The sulfur–oxygen complex (S<sub>C</sub>–O<sub>C</sub>) in diamond (carbon) was studied in DFT-r2SCAN (remark: O_C–S_C(-1) has rearranged away from the named sites), where its binding energy (positive if they attract) (O_C(-1) + S_C(0) → O_C–S_C(-1)) equals 5.91 eV.